According to HSE, As in place of Ge at the interface of NiGe(001) on Ge(001) (1.03×10¹⁴ per cm²) (remark: the Fermi level reaches a band edge; a coarse k-mesh; an idealized interface; the same calculation in r2SCAN failed its lab check) has an electron Schottky barrier height shift, doped minus undoped of -0.09 eV.
According to r²SCAN+rVV10, Sr3Mg2Cu2Sb4 (P-3m1, #164) has an E_above_hull of 11 meV/atom, an atomisation energy per atom of 3.49 eV/atom, a D_calc of 5.09 g cm⁻³ and a formation energy with SOC of -0.865 eV/atom.
According to HSE, Li2CdMnF6 (R3, #146) has a theoretical minimum direct band gap of 4.16 eV.
At the r²SCAN level, Zr4Rh3Cu (Pmmm, #47) shows a nearest-neighbour bond length d(Zr–Rh) of 2.81 Å and a nearest-neighbour bond length d(Zr–Cu) of 2.82 Å.
According to r²SCAN, ZnInAlO4 (Cmcm, #63) has a modulus of rigidity (G) of 69.8 GPa, a Young's modulus of 185 GPa, a Poisson ratio of 0.32, a D_calc of 5.59 g cm⁻³, a bulk modulus of 172 GPa and a universal anisotropy index A^U of 0.92.
According to r²SCAN+rVV10, LaYSe3 (Pnma, #62) (at 600 K) has a phonon thermal conductivity in the a direction inside one 100 nm grain of 1.0 W m-1 K-1, a b-axis κph within one 100 nm crystallite of 1.5 W m-1 K-1 and a phonon thermal conductivity in the c direction inside one 100 nm grain of 0.80 W m-1 K-1.
At the r²SCAN level, BaCuZn4 (C2/m, #12) shows a ħω_p (intraband, unscreened) of 3.62 eV, a lowest bare plasma energy over all polarisations of 3.32 eV, a lowest volume plasmon energy Ep of 10.55 eV, a plasmonic quality factor −ε1/ε2 at 633 nm of 0.25, a total solar absorptance of an opaque surface of 35 % and a VLT (10 nm film) of 19 %.
According to r²SCAN+U, TlBaNpCl6 (P-31c) has an E_above_hull of 93 meV/atom and a D_calc of 4.02 g cm⁻³.